First-principles data

| crystal | space group | functional | result |
|---|---|---|---|
| Sr2NiGe3 | Fmmm | DFT (r2SCAN) | cell volume 1131 Å³; number of atoms in the cell 48 |
| molybdenum(IV) oxide | Pnma | DFT (r2SCAN) | unit cell volume 651.0 Å³; number of formula units Z 20 |
| α-titanium | - | DFT-PBE | cell volume V (2 atoms) 34.59 Å³ |
| O$_{28}$RuSc$_{8}$Si$_{7}$ | Cm | r2SCAN0 | unit cell volume (Z = 2) 1016 Å³ |
| Pt$_{2}$YZn | P4/mmm | MS2 | volume of the conventional unit cell 68.52 Å³; number of formula units Z 1; volume per atom 17.13 Å³ |
| zirconium mononitride | P$\bar{6}$2m | MS0 | cell volume (Z = 3) 78.96 Å³ |
| K2CaSnTe4 | I-42m | r2SCAN+rVV10 | cell volume 563.0 Å³; number of formula units Z 2; volume per atom 35.19 Å³ |
| GeTi | P6$_{3}$/mmc | DFT-PBE | unit cell volume 72.32 Å³; number of formula units Z 2 |
| 2H-WS2 | P63/mmc | rVV10 | conventional cell volume (6 atoms) 111.6 Å³ |
| MoSe$_{8}$TiW$_{2}$ | Pmm2 | rVV10 | volume of the conventional unit cell (12 atoms) 259.8 Å³; volume per atom 21.65 Å³ |
| Mg4Ta3Mo6Ga2C6 | C2/m | DFT (r2SCAN) | volume of the unit cell 591.4 Å³; number of formula units Z 2; volume per atom 14.08 Å³ |
| scheelite-type PbWO4 | I41/a | hybrid DFT (HSE06) | volume of the unit cell (Z = 4) 366.5 Å³ |